Compound & Symmetry & Method & Magnetization M [Bohr magnetons per atom] \\
\hline
Si2PNCl2 & P3 & r2SCAN & 0.00 \\
LaSc₃InN₅ & #1 & r2SCAN & 0.00 \\